Calculated properties

A cobalt atom occupying a cadmium lattice site (CoCd) in Cd₂OSe (No. 122) was studied in r2SCAN with HSE06 band edges, where its zero-phonon line for hole capture in charge state 0 equals 0.63 eV, its reorganization energy for hole capture by the q = 0 defect equals 0.38 eV, its average phonon energy for hole capture in charge state 0 equals 45 meV, its lower bound on the HR factor for hole capture at charge 0 equals 8.5 and its classical hole capture barrier (q = 0) equals 0.04 eV.